Computed values

Within PBEsol, cubic SrCl₂ is found to have a cell volume (Z = 4) of 330.7 Å³.
Within PBE, Mn₄Nb₂O₉ (P-3c1) is found to have a cell volume (Z = 2) of 350.7 Å³.